DFT results

Q: What does r²SCAN+rVV10 give for monolayer MoSi2N4 on Cd(10-10)?
A: The change of vacuum level on adding the sheet is -0.351 eV.